DFT results

Calculations on Y4SbTe3 (space group Pm-3m) with DFT-r2SCAN yield a phonon-limited resistivity at 300 K along the most conductive direction (r2SCAN) of 34.92 μΩ·cm, a resistivity anisotropy ρ_max/ρ_min (r2SCAN) of 1.00, a Ziman resistivity ρ_e-ph at T = 77 K (r²SCAN) of 7.26 μΩ·cm, a r2SCAN phonon-limited TCR at 300 K of 0.344 % per K, a r2SCAN Drude scattering time τ at 300 K of 5.7 fs and a plasma energy ħω_p (r2SCAN) of 4.96 eV.
With DFT-r2SCAN, we obtain for YAg4Al2 (space group I4/mmm) a phonon-limited resistivity at 300 K along the most conductive direction (r2SCAN) of 18.84 μΩ·cm.
With DFT-r2SCAN, we obtain for CaCuZnAl3 (space group P-6m2) a phonon-limited resistivity at 300 K along the most conductive direction (r2SCAN) of 10.11 μΩ·cm, a resistivity anisotropy ρ_max/ρ_min (r2SCAN) of 1.25, a Ziman resistivity ρ_e-ph at T = 77 K (r²SCAN) of 1.71 μΩ·cm, a r2SCAN phonon-limited TCR at 300 K of 0.375 % per K, a τ_Drude(300 K) of 15.2 fs and a plasma energy ħω_p (r2SCAN) of 5.25 eV.
With DFT-r2SCAN, we obtain for DyIr2Si2 (space group P4/nmm) a phonon-limited resistivity at 300 K along the most conductive direction (r2SCAN) of 31.40 μΩ·cm.